Calculated properties

Task: estimate the optB88-vdW result for SnCSi (P3m1).
Answer: cell volume V (6 atoms) 108.0 Å³

Q: What does PET-OMat-S (machine-learned potential) give for Sn4Ag2Pd (R-3m)?
A: The cell volume V (hexagonal axes) is 506.2 Å³ and the number of atoms in the cell is 21.

Q: What does HSE give for Zn2CuHf (F-43m)?
A: The cell volume V is 245.8 Å³ and the number of formula units Z is 4.

Q: What does PBEsol+D3(BJ) give for HgCa2O3 (P-3m1)?
A: The cell volume V (Z = 1) is 80.30 Å³ and the volume per atom is 13.38 Å³.

Task: estimate the HSE result for Ti2Ni (I4/mcm).
Answer: cell volume V 175.4 Å³, number of formula units Z 4 and volume per atom 14.62 Å³

Q: What does r²SCAN give for B2 nickel monoaluminide?
A: The cell volume V is 23.45 Å³ and the number of atoms in the cell is 2.

Task: estimate the BEEF-vdW result for Zn5Pd (P-62m).
Answer: cell volume V 90.11 Å³ and number of atoms in the cell 6

Q: What does r2SCAN+rVV10 give for YCCl (C2/m)?
A: The cell volume V (12 atoms) is 236.9 Å³.

Task: estimate the r²SCAN result for UCeNa2S4 (P2/m).
Answer: cell volume V (Z = 1) 196.0 Å³ and volume per atom 24.50 Å³

Task: estimate the GGA-PBEsol result for Mg2Ho (Fd-3m).
Answer: cell volume V (24 atoms) 618.3 Å³

Q: What does PET-MAD-S 1.6 (machine-learned potential) give for MoHfTiSi6 (P2)?
A: The cell volume V (9 atoms) is 128.6 Å³.

Task: estimate the r²SCAN result for MoLaN3 (P31c).
Answer: cell volume V (20 atoms) 280.8 Å³

Q: What does GGA-PBEsol give for Na4Br3Cl (Pm-3m)?
A: The cell volume V is 199.6 Å³ and the number of formula units Z is 1.

Task: estimate the optB86b-vdW result for zinc sulphide (P6222).
Answer: cell volume V (6 atoms) 107.2 Å³ and volume per atom 17.86 Å³

Q: What does PET-MAD-S 1.6 (machine-learned potential) give for silver indium telluride (P4/mmm)?
A: The cell volume V (Z = 1) is 109.2 Å³.

Task: estimate the EAM (force field) result for PtAg2 (P-3m1).
Answer: cell volume V (Z = 1) 47.53 Å³ and volume per atom 15.84 Å³

Task: estimate the r2SCAN+rVV10 result for IrO(AsO4) (Pnma).
Answer: cell volume V (28 atoms) 350.3 Å³ and volume per atom 12.51 Å³

Q: What does r²SCAN give for Sn2Mg (I41/amd)?
A: The cell volume V is 303.8 Å³ and the number of formula units Z is 4.

Task: estimate the HSE result for In2Al2TeS5 (P31).
Answer: cell volume V 771.6 Å³ and number of formula units Z 3

Q: What does MACE-MPA-0 (machine-learned potential) give for SnRhCoSc (Pmmm)?
A: The cell volume V (4 atoms) is 63.65 Å³.

Q: What does r²SCAN give for V2CSb (R-3m)?
A: The cell volume V (hexagonal axes, 12 atoms) is 165.6 Å³.

Q: What does r2SCAN0 give for Cs7RbP8F48 (R-3)?
A: The cell volume V (hexagonal axes) is 3147 Å³ and the number of formula units Z is 3.

Q: What does GGA-PBEsol give for CuCsCl2 (P4/nmm)?
A: The cell volume V (Z = 2) is 210.5 Å³ and the volume per atom is 26.32 Å³.

Q: What does SevenNet-0 (machine-learned potential) give for rocksalt gadolinium phosphide?
A: The cell volume V is 187.7 Å³ and the number of formula units Z is 4.

Task: estimate the r²SCAN result for TlRuF6 (R-3m).
Answer: cell volume V (hexagonal axes, Z = 3) 386.8 Å³

Q: What does GGA-PBEsol give for Ge7Sn9 (P3m1)?
A: The cell volume V is 469.8 Å³, the number of formula units Z is 1 and the volume per atom is 29.36 Å³.

Task: estimate the r2SCAN+D4 result for defect chalcopyrite mercury gallium selenide (I-4).
Answer: cell volume V 359.4 Å³ and number of formula units Z 2

Q: What does GGA-PBEsol give for TaHfSr2O6 (P4/mmm)?
A: The cell volume V is 133.7 Å³ and the number of formula units Z is 1.

Q: What does r²SCAN give for cesium dichlorobromide (P63/mmc)?
A: The cell volume V (Z = 2) is 409.8 Å³ and the volume per atom is 51.23 Å³.

Task: estimate the r²SCAN result for BiTaTi (P4/nmm).
Answer: cell volume V 135.2 Å³, number of formula units Z 2 and volume per atom 22.54 Å³

Q: What does rSCAN give for SnCdAsSb (R3m)?
A: The cell volume V (hexagonal axes) is 380.8 Å³ and the number of formula units Z is 3.

Q: What does HSE give for In3S4 (P-43m)?
A: The cell volume V is 197.6 Å³ and the number of formula units Z is 1.